Simulation summary

Task: estimate the DFT-r2SCAN result for Au7Al5 (C2/m).
Answer: lightness in the CIE L*a*b* color space 85, CIE 1976 a* coordinate 0.00, CIE b* 1 and CIELAB chroma C* 1

Q: What does DFT-r2SCAN give for BaSr2CaIn4 (R-3m)?
A: The lightness in the CIE L*a*b* color space is 83, the CIE 1976 a* coordinate is 4, the CIE b* is 0.00 and the CIELAB chroma C* is 4.

Q: What does DFT-r2SCAN give for PtNi$_6$Ca$_3$B$_2$ (R$\bar{3}$m)?
A: The lightness in the CIE L*a*b* color space is 79, the CIE 1976 a* coordinate is 1, the CIE b* is 4 and the CIELAB chroma C* is 5.

Q: What does DFT-r2SCAN give for AgNiCa (Imma)?
A: The lightness in the CIE L*a*b* color space is 82, the CIE 1976 a* coordinate is -1, the CIE b* is -1 and the CIELAB chroma C* is 1.

Task: estimate the r2SCAN+rVV10 result for Au$_2$PdTe$_6$ (P$\bar{3}$1m).
Answer: lightness in the CIE L*a*b* color space 93, CIE 1976 a* coordinate -1, CIE b* 5 and CIELAB chroma C* 5

Task: estimate the DFT-r2SCAN result for NiTaZr$_2$ (P4/mmm).
Answer: lightness in the CIE L*a*b* color space 85, CIE 1976 a* coordinate 0.00, CIE b* 8 and CIELAB chroma C* 8

Q: What does DFT-r2SCAN give for Hf6C5O (C2/m)?
A: The lightness in the CIE L*a*b* color space is 61, the CIE 1976 a* coordinate is 1, the CIE b* is -4 and the CIELAB chroma C* is 4.

Q: What does r2SCAN+rVV10 give for YCa$_3$Sb$_2$ (Immm)?
A: The lightness in the CIE L*a*b* color space is 65, the CIE 1976 a* coordinate is 0.00, the CIE b* is -6 and the CIELAB chroma C* is 6.

Task: estimate the DFT-r2SCAN result for Sc5MgIr4 (P4/mmm).
Answer: lightness in the CIE L*a*b* color space 77, CIE 1976 a* coordinate 3, CIE b* 17 and CIELAB chroma C* 18

Q: What does DFT-r2SCAN give for ordered CaIrIn$_{0.5}$Al$_{1.5}$ (Cm)?
A: The lightness in the CIE L*a*b* color space is 77, the CIE 1976 a* coordinate is 6, the CIE b* is 8 and the CIELAB chroma C* is 10.

Task: estimate the DFT-r2SCAN result for CaCu2Zn (P63/mmc).
Answer: lightness in the CIE L*a*b* color space 86, CIE 1976 a* coordinate 6, CIE b* 7 and CIELAB chroma C* 9

Task: estimate the DFT-r2SCAN result for V5W4Mn (P4/mmm).
Answer: lightness in the CIE L*a*b* color space 79, CIE 1976 a* coordinate 0.00, CIE b* 2 and CIELAB chroma C* 2